First-principles data

At the DFT (r2SCAN) level, Zn₂Na₂O₃ (P4₃2₁2) shows a lattice thermal conductivity in its best direction at 300 K by the Boltzmann equation in r2SCAN of 3.71 W/(m K).
According to r²SCAN+rVV10, Cd3TeS2 (Fdd2) has a lattice thermal conductivity in its best direction at 300 K by the Boltzmann equation in r2SCAN of 2.68 W/(m K).